Calculated properties

At the r2SCAN+rVV10 level, rhombohedral GeAsTe$_3$ (R$\bar{3}$) shows a hydrogenic acceptor binding energy of 4.8 meV, an acceptor Bohr radius of 33.9 Å, a shallow-donor binding energy in the hydrogenic effective-mass approximation of 0.9 meV, an a$_B$* of a hydrogen-like donor of 205.2 Å and a static permittivity ε$_s$ in the screened Coulomb potential of a point charge of 42.9.